Crystal; Space group; Functional; Incompressibility [GPa]
Ru2Ge; Pnma; DFT-r2SCAN; 255